Computed values

Rh8Pt2Sn (C2/m, monoclinic) by r2SCAN meta-GGA → imaginary part of the interband dielectric function at 0.5 eV 258, imaginary part of the interband dielectric function at 0.75 eV 147, imaginary part of the interband dielectric function at 1 eV 94, imaginary part of the interband dielectric function at 1.25 eV 62, imaginary part of the interband dielectric function at 1.5 eV 46, imaginary part of the interband dielectric function at 2 eV 27
Ho2Pd2In (P4/mbm) by r2SCAN meta-GGA → imaginary part of the interband dielectric function at 3 eV 11, imaginary part of the interband dielectric function at 5 eV 5.9